Calculated properties

When CCl4Lu2N2 in C2/m, No. 12 is calculated with derived from perturbation theory for the dielectric response (r2SCAN), the largest minus intermediate principal index of refraction is 0.086.